Computed values

orthorhombic Sc13Zr3 (space group No. 38) was studied in r²SCAN, where its energy above the hull (EAH) equals 73 meV atom⁻¹, its cohesive energy E_c equals 4.27 eV/atom, its N(E_F) equals 1.00 per eV per atom, its bare Sommerfeld coefficient equals 37.8 mJ/(mol K²) and its crystal density equals 3.62 g cm⁻³.

Within r²SCAN, triclinic Mo2Rh9Ir (space group No. 2) is found to have an energy above the hull (EAH) of 86 meV atom⁻¹, a cohesive energy E_c of 5.73 eV/atom, a N(E_F) of 0.96 per eV per atom, a bare Sommerfeld coefficient of 27.0 mJ/(mol K²), a crystal density of 12.92 g cm⁻³ and a heat of formation with spin-orbit effects included of -0.116 eV/atom.

Within r²SCAN, monoclinic Ca2Pt2Ge (space group No. 15) is found to have an energy above the hull (EAH) of 0.0 meV atom⁻¹, a cohesive energy E_c of 4.91 eV/atom, a N(E_F) of 0.46 per eV per atom, a bare Sommerfeld coefficient of 5.40 mJ/(mol K²), a crystal density of 8.57 g cm⁻³ and a heat of formation with spin-orbit effects included of -1.009 eV/atom.

triclinic Fe2Co5 (space group No. 2) was studied in r²SCAN, where its energy above the hull (EAH) equals 48 meV atom⁻¹, its cohesive energy E_c equals 4.79 eV/atom, its N(E_F) equals 0.77 per eV per atom, its bare Sommerfeld coefficient equals 12.74 mJ/(mol K²) and its crystal density equals 8.61 g cm⁻³.

Within r²SCAN, CuAg4S2 (space group R-3m) is found to have an energy above the hull (EAH) of 96 meV atom⁻¹, a cohesive energy E_c of 3.08 eV/atom, a N(E_F) of 0.37 per eV per atom, a bare Sommerfeld coefficient of 6.16 mJ/(mol K²) and a crystal density of 7.26 g cm⁻³.

hexagonal Sr4Au9Al13 (space group No. 187) was studied in r²SCAN, where its energy above the hull (EAH) equals 0.0 meV atom⁻¹, its cohesive energy E_c equals 3.89 eV/atom, its N(E_F) equals 0.34 per eV per atom, its bare Sommerfeld coefficient equals 20.5 mJ/(mol K²), its crystal density equals 7.94 g cm⁻³ and its heat of formation with spin-orbit effects included equals -0.671 eV/atom.

Sc4Mg3In (space group R-3m) was studied in r²SCAN, where its energy above the hull (EAH) equals 9 meV atom⁻¹, its cohesive energy E_c equals 3.15 eV/atom, its N(E_F) equals 0.96 per eV per atom, its bare Sommerfeld coefficient equals 18.08 mJ/(mol K²) and its crystal density equals 3.34 g cm⁻³.

Within r2SCAN+rVV10, cubic La3SbI3 (space group No. 214) is found to have an energy above the hull (EAH) of 2 meV atom⁻¹, a cohesive energy E_c of 4.38 eV/atom, a N(E_F) of 0.58 per eV per atom, a bare Sommerfeld coefficient of 9.59 mJ/(mol K²), a crystal density of 5.76 g cm⁻³ and a heat of formation with spin-orbit effects included of -1.534 eV/atom.